compound & space group & method & result \\
\hline
Y$_{4}$ZrN$_{5}$ & I4/m, no. 87 & DFT (r2SCAN) & Y 4d orbital occupancy per atom 1.5; centroid of the occupied Y 4d PDOS (E$_{F}$ = 0) -3.68 eV; Zr 4d orbital occupancy per atom 2.2; centroid of the occupied Zr 4d PDOS (E$_{F}$ = 0) -3.99 eV; N 2p orbital occupancy per atom 4.2; centroid of the occupied N 2p PDOS (E$_{F}$ = 0) -3.69 eV \\
ordered Mg$_{0.25}$Cd$_{0.75}$S & P-43m, no. 215 & r²SCAN and r²SCAN+rVV10 & largest electro-optic tensor element r$_{ij}$ 2.78 pm/V; maximum electro-optic figure of merit n³r 30.5 pm/V; maximum electro-optic figure of merit n³r/ε (ε along the field) 3.78 pm/V; refraction index 2.224 \\
CrTiV$_{2}$O$_{6}$ & R3, no. 146 & hybrid DFT (HSE06) & maximum absolute site-projected moment within Cr spheres 2.41 μB; maximum absolute site-projected moment within V spheres 2.01 μB \\
RbMoCl$_{6}$ & Cm, no. 8 & r²SCAN+U+rVV10 & E_above_hull 28 meV/atom; volumetric mass density 2.81 g cm⁻³ \\